First-principles data

## MgSiAsP (Cc)
HSE06 + spin-orbit coupling results
undoped Seebeck coefficient along the best-conducting direction at 900 K: -362 uV/K
intrinsic Seebeck coefficient along the second most conductive axis at 900 K: -451 uV/K
undoped Seebeck coefficient along the third-best conducting direction at 900 K: -437 uV/K

## CuZn3InS5 (P1)
r²SCAN + spin-orbit coupling results
remark: The undoped crystal's own electrons and holes change the coefficient by 10 μV/K or more up to 10¹⁸ per cm³ at 900 K, and the second set's often at heavier doping and lower temperature too. Those values hang on the gap, and on giving electrons and holes the same relaxation time. r2SCAN usually makes a gap too narrow. HSE06 gives these bands a gap of 2.18 eV
undoped Seebeck coefficient along the best-conducting direction at 900 K: -644 uV/K
intrinsic Seebeck coefficient along the second most conductive axis at 900 K: -600 uV/K
undoped Seebeck coefficient along the third-best conducting direction at 900 K: -710 uV/K

## half-Heusler HoNiSb
r²SCAN + spin-orbit coupling results
remark: The undoped crystal's own electrons and holes change the coefficient by 10 μV/K or more up to 10¹⁹ per cm³ at 600 K and up to 10²⁰ at 900 K, and the second set's often at heavier doping and lower temperature too. Those values hang on the gap, and on giving electrons and holes the same relaxation time. In the DFT code and without spin-orbit coupling, HSE06 gives these bands a gap of 0.44 eV
S (undoped, 300 K): 144 uV/K
S (undoped, 600 K): 61 uV/K
S (undoped, 900 K): 27 uV/K

## Ag3PO4 (C2/c)
r²SCAN + spin-orbit coupling results
remark: The undoped crystal's own electrons and holes change the coefficient by 10 μV/K or more up to 10¹⁸ per cm³ at 600 K and up to 10¹⁹ at 900 K, and the second set's often at heavier doping and lower temperature too. Those values, of which some even have their sign reversed, hang on the gap, and on giving electrons and holes the same relaxation time. r2SCAN usually makes a gap too narrow. HSE06 gives these bands a gap of 1.76 eV
S (undoped, 600 K): -375 uV/K
S (undoped, 900 K): -301 uV/K

## ZnAs2 (P2_1/c, #14)
r²SCAN + spin-orbit coupling results
remark: The undoped crystal's own electrons and holes change the coefficient by 10 μV/K or more up to 10¹⁸ per cm³ at 600 K and up to 10¹⁹ at 900 K, and the second set's often at heavier doping and lower temperature too. Those values hang on the gap, and on giving electrons and holes the same relaxation time. r2SCAN usually makes a gap too narrow. HSE06 gives these bands a gap of 0.91 eV
S (undoped, 300 K): -206 uV/K
S (undoped, 600 K): -90 uV/K
S (undoped, 900 K): -56 uV/K

## Pt3Sb (I4/mmm, #139)
HSE06 + spin-orbit coupling results
undoped a-axis Seebeck coefficient at 300 K: -10 uV/K
undoped a-axis Seebeck coefficient at 600 K: -13 uV/K
undoped a-axis Seebeck coefficient at 900 K: -10 uV/K
intrinsic Seebeck coefficient along the c axis at 300 K: 28 uV/K
intrinsic Seebeck coefficient along the c axis at 600 K: 41 uV/K
intrinsic Seebeck coefficient along the c axis at 900 K: 48 uV/K

## β-Pt2Si
r²SCAN + spin-orbit coupling results
remark: The undoped crystal's own electrons and holes change the coefficient by 10 μV/K or more up to 10²¹ per cm³ at 300 K, up to 10²¹ at 600 K and up to 10²¹ at 900 K, and the second set's often at heavier doping and lower temperature too. Those values hang on the overlap, and on giving electrons and holes the same relaxation time. HSE06 gives these bands no gap
undoped a-axis Seebeck coefficient at 300 K: 5 uV/K
undoped a-axis Seebeck coefficient at 600 K: 9 uV/K
undoped a-axis Seebeck coefficient at 900 K: 12 uV/K
intrinsic Seebeck coefficient along the c axis at 300 K: 10 uV/K
intrinsic Seebeck coefficient along the c axis at 600 K: 21 uV/K
intrinsic Seebeck coefficient along the c axis at 900 K: 29 uV/K

## SrRh2(P2O7)2 (P-1, #2)
r²SCAN + spin-orbit coupling results
S (undoped, 900 K): -651 uV/K

## CuGaTeSe (Cc, #9)
HSE06 + spin-orbit coupling results
S (undoped, 900 K): -446 uV/K

## Be2Si2As3P (C2)
HSE06 + spin-orbit coupling results
S (undoped, 900 K): -16 uV/K

## cristobalite-like GeSe2 (I-42d, #122)
r²SCAN + spin-orbit coupling results
S (undoped, 900 K): -314 uV/K

## Ag2HgGeTe3S (Cm, #8)
HSE06 + spin-orbit coupling results
undoped Seebeck coefficient along the third-best conducting direction at 300 K: -546 uV/K
undoped Seebeck coefficient along the third-best conducting direction at 600 K: -319 uV/K
undoped Seebeck coefficient along the third-best conducting direction at 900 K: -178 uV/K

## TiRhAs (Pnma, #62)
r²SCAN + spin-orbit coupling results
remark: The undoped crystal's own electrons and holes change the coefficient by 10 μV/K or more up to 10²¹ per cm³ at 300 K, up to 10²¹ at 600 K and up to 10²¹ at 900 K, and the second set's often at heavier doping and lower temperature too. Those values hang on the overlap, and on giving electrons and holes the same relaxation time. r2SCAN can close a real gap. HSE06 gives these bands no gap
S (undoped, 300 K): 25 uV/K
S (undoped, 600 K): 16 uV/K
S (undoped, 900 K): 14 uV/K

## Ag2HgSiO4 (Fmm2)
HSE06 + spin-orbit coupling results
undoped a-axis Seebeck coefficient at 600 K: -558 uV/K
undoped a-axis Seebeck coefficient at 900 K: -418 uV/K
Seebeck coefficient Sb of the undoped material at 600 K: -669 uV/K
Seebeck coefficient Sb of the undoped material at 900 K: -476 uV/K
intrinsic Seebeck coefficient along the c axis at 600 K: -777 uV/K
intrinsic Seebeck coefficient along the c axis at 900 K: -570 uV/K

## CaAl2Ge2 (P-3m1)
r²SCAN + spin-orbit coupling results
remark: The undoped crystal's own electrons and holes change the coefficient by 10 μV/K or more up to 10²⁰ per cm³ at 300 K, up to 10²⁰ at 600 K and up to 10²⁰ at 900 K, and the second set's often at heavier doping and lower temperature too. Those values, of which some even have their sign reversed, hang on the overlap, and on giving electrons and holes the same relaxation time. r2SCAN can close a real gap. HSE06 gives these bands no gap
undoped a-axis Seebeck coefficient at 300 K: -65 uV/K
undoped a-axis Seebeck coefficient at 600 K: -89 uV/K
undoped a-axis Seebeck coefficient at 900 K: -98 uV/K
intrinsic Seebeck coefficient along the c axis at 300 K: 33 uV/K
intrinsic Seebeck coefficient along the c axis at 600 K: 63 uV/K
intrinsic Seebeck coefficient along the c axis at 900 K: 75 uV/K